DFT results

Sn$_{5}$Si$_{3}$ in P$\bar{4}$3m | PBE | volume of the unit cell 240.9 Å³ | number of formula units Z 1
Al$_{8}$AgNiIr$_{2}$ in C222 | PBEsol | volume of the unit cell (Z = 2) 372.5 Å³